DFT results

Crystal & Theory & Remark & Allen-Feldman thermal conductivity at 300 K [W/(m K)] & Thermal diffusivity at 300 K [mm²/s] \\
\hline
amorphous Al0.77Zr0.23O1.615 & r²SCAN+rVV10 & a learned potential made the glass; this method failed its lab check; its conductivities tend to be low & 1.26 & 0.505 \\
amorphous Hf0.55Zr0.29Si0.16O2 & r²SCAN+rVV10 & a learned potential made the glass; this method failed its lab check; its conductivities tend to be low & 0.829 & 0.340 \\
amorphous Sb0.29Se0.71 & r²SCAN+rVV10 & this method failed its lab check; its conductivities tend to be low & 0.151 & 0.114 \\
amorphous Al54Ba25Si16Sr5 oxide & r²SCAN+rVV10 & a learned potential made the glass; this method failed its lab check; its conductivities tend to be low & 0.688 & 0.355 \\
amorphous Si0.47Hf0.32Y0.21O1.895 & r²SCAN+rVV10 & a learned potential made the glass; this method failed its lab check; its conductivities tend to be low & 0.665 & 0.311 \\
amorphous Hf0.51Si0.24Y0.19La0.06O1.875 & r²SCAN+rVV10 & a learned potential made the glass; this method failed its lab check; its conductivities tend to be low & 0.729 & 0.312 \\
amorphous Sb0.38Se0.62 & r²SCAN+rVV10 & a learned potential made the glass; this method failed its lab check; its conductivities tend to be low & 0.181 & 0.136 \\
amorphous Si0.83Ba0.17O1.83 & r²SCAN+rVV10 & a learned potential made the glass; this method failed its lab check; its conductivities tend to be low & 0.696 & 0.410 \\
amorphous Ge0.28Te0.45Se0.1S0.17 & r²SCAN+rVV10 & a learned potential made the glass; this method failed its lab check; its conductivities tend to be low & 0.128 & 0.105 \\
amorphous In0.14Ge0.4Se0.46 & r²SCAN+rVV10 & a learned potential made the glass; this method failed its lab check; its conductivities tend to be low & 0.219 & 0.144 \\
amorphous Sn0.7Zn0.3O1.7 & r²SCAN+rVV10 & a learned potential made the glass; this method failed its lab check; its conductivities tend to be low & 0.817 & 0.323 \\
amorphous Si0.89Ge0.11O2 & r²SCAN+rVV10 & a learned potential made the glass; this method failed its lab check; its conductivities tend to be low & 0.860 & 0.521 \\